Computed values

We ran r2SCAN+rVV10 on bismuth copper oxide (BiCuO2) in P2_1/m, #11 and found that its CV at 50 K is 24.8 J/(mol K), its CV at 100 K is 47.6 J/(mol K), its CV at 200 K is 72.0 J/(mol K), its CV at 298 K is 83.6 J/(mol K), its CV at 600 K is 94.8 J/(mol K) and its CV at 1000 K is 98.0 J/(mol K).